First-principles data

## KBr (Pm-3m)
PET-OMat-S (machine-learned potential) results
conventional cell volume (Z = 1): 66.01 Å³

## RhCu7 (P2/m)
GFN1-xTB (tight binding) results
remark: doubtful: it relaxed to a cell whose proportions differ from the given one's by over 8%
unit cell volume (8 atoms): 111.0 Å³